Simulation summary

| crystal | symmetry | system | functional | remark | result |
|---|---|---|---|---|---|
| hexagonal Ca(OH)Cl | P63mc, No. 186 | substitutional fluorine impurity at the oxygen site, in the growth environment that most promotes this defect | r2SCAN with HSE06 band edges | - | E_f(q = +1, EF = E_VBM) -1.40 eV; E_f(q = 0, EF = E_VBM) 3.25 eV; E_f(q = -1, EF = E_VBM) 6.64 eV |
| monoclinic La5O2NS4 | C2/m, No. 12 | oxygen-site vacancy, 4i site at (0.5, 0, 0.09), under the growth conditions most favorable for the defect | r2SCAN with HSE06 band edges | further charges may be stable | E_f(q = +2, EF = E_VBM) -2.31 eV; E_f(q = +1, EF = E_VBM) -0.99 eV; E_f(q = 0, EF = E_VBM) 1.15 eV |
| monoclinic CdZn2S3 | Cc, No. 9 | substitutional chromium impurity at the zinc site, 4a (0.0, 0.25, 0.5), allowed μi giving the lowest defect ΔHf | r2SCAN with HSE06 band edges | - | E_f(q = +2, EF = E_VBM) -0.59 eV; E_f(q = +1, EF = E_VBM) -0.27 eV; E_f(q = 0, EF = E_VBM) 0.89 eV; E_f(q = -1, EF = E_VBM) 3.50 eV |
| orthorhombic Mg4Te3S | Pmn21, No. 31 | substitutional iodine impurity at the tellurium site, 2a (0, 0.16, 0.61), allowed μi giving the lowest defect ΔHf | r2SCAN+rVV10 with HSE06 band edges | further charges may be stable | E_f(q = +1, EF = E_VBM) -1.67 eV |
| rhombohedral CdIn4As4Se | R3m, No. 160 | cadmium-site vacancy, in the growth environment that most promotes this defect | r2SCAN+rVV10 with HSE06 band edges | further charges may be stable | E_f(q = -1, EF = E_VBM) 2.17 eV; E_f(q = -2, EF = E_VBM) 2.28 eV |
| orthorhombic CuNbS3 | Pnma, No. 62 | copper-on-niobium antisite defect, in the growth environment that most promotes this defect | r2SCAN with HSE06 band edges | - | E_f(q = -1, EF = E_VBM) 2.59 eV; E_f(q = -2, EF = E_VBM) 3.42 eV; E_f(q = -3, EF = E_VBM) 4.40 eV; E_f(q = -4, EF = E_VBM) 5.55 eV |
| monoclinic BiSbTe3 | P2/m, No. 10 | antimony-on-bismuth antisite defect, in the growth environment that most promotes this defect | r2SCAN+rVV10 with HSE06 band edges | - | E_f(q = 0, EF = E_VBM) 0.01 eV |
| monoclinic Ba2Y2O5 | C2/m, No. 12 | barium-site vacancy, in the growth environment that most promotes this defect | r2SCAN with HSE06 band edges | further charges may be stable | E_f(q = +2, EF = E_VBM) 1.39 eV; E_f(q = 0, EF = E_VBM) 2.39 eV; E_f(q = -1, EF = E_VBM) 3.08 eV; E_f(q = -2, EF = E_VBM) 4.21 eV |